Simulation summary

## Ag2HgSiSe4 [I-42m], hole carriers
HSE06 + spin-orbit coupling results
Seebeck coefficient S at T = 600 K and doping concentration 1e+18 cm⁻³: 682 μV K⁻¹
Seebeck coefficient S at T = 600 K and doping concentration 1e+19 cm⁻³: 484 μV K⁻¹
Seebeck coefficient S at T = 600 K and doping concentration 1e+20 cm⁻³: 290 μV K⁻¹
Seebeck coefficient S at T = 600 K and doping concentration 1e+21 cm⁻³: 124 μV K⁻¹

## Mg2CdAs2O8 [P-1], lattice fixed to that of Mg2CuAs2O8
HSE06 results
calculated lowest direct bandgap: 4.657 eV

## Mg2GaSbN4 [Pmn21], Sb vacancy
DD-RSH-CAM results
E(0/−1) - E_VBM: 2.88 eV
E_CBM - E(0/−1): 0.34 eV

## chalcopyrite beryllium silicon nitride [I-42d], substitutional vanadium impurity at the Be site
HSE06 results
E(+3/+2) - E_VBM: 0.18 eV
E_CBM - E(+3/+2): 4.69 eV
E(+2/+1) - E_VBM: 1.36 eV
E_CBM - E(+2/+1): 3.51 eV
E(+1/0) - E_VBM: 3.92 eV
E_CBM - E(+1/0): 0.95 eV

## BaNiZnGa2 [P4/mmm]
r2SCAN results
electric field gradient Vzz at Ba: -2.19 ×10²¹ V/m²
EFG asymmetry parameter η at the Ba site: 0.00
Ba quadrupolar coupling constant CQ (absolute value): 12.5 MHz
highest Ba NQR frequency: 6.24 MHz
electric field gradient Vzz at Ni: -0.83 ×10²¹ V/m²
EFG asymmetry parameter η at the Ni site: 0.00

## ThPa2Pu3P6 [C2/m]
r2SCAN results
site-projected magnetic moment of Pa: 0.04 μ_B

## Fd-3m Si(100) on I-4 ZnIn2Se4(100)
r²SCAN+rVV10 with HSE06 band edges results
VBM of Si relative to ZnIn2Se4: 0.76 eV
CBM of Si relative to ZnIn2Se4: 0.06 eV

## TaRuB [Pbam], Ru-99 Mossbauer data
r2SCAN results
average Mössbauer isomer shift (IS) referenced to ruthenium metal: -0.13 mm/s

## Ta2Al [P-62m]
PET-MAD-S 1.6 (machine-learned potential) results
remark: without LO-TO splitting
highest Γ-point phonon frequency: 339 cm^-1

## SrSnS2 [P4/mmm]
HSE06 results
calculated lowest direct bandgap: 0.323 eV
orientationally averaged effective hole mass (harmonic average): 0.061 m_0
arithmetic mean of the Voigt and Reuss shear moduli: 31.02 GPa
VRH-averaged elastic modulus E: 78.36 GPa
stiffness matrix element C11: 98.12 GPa
stiffness matrix element C12: 47.45 GPa

## La2C2O [C2/c]
r2SCAN results
electric field gradient Vzz at O: 1.71 ×10²¹ V/m²
EFG asymmetry parameter η at the O site: 0.12
O quadrupolar coupling constant CQ (absolute value): 1.06 MHz
highest O NQR frequency: 0.316 MHz

## TaNb2Co2Al7 [Cm]
LDA results
electronic DOS in a window of about ±0.4 eV centered on the Fermi energy: 0.671 states/eV per atom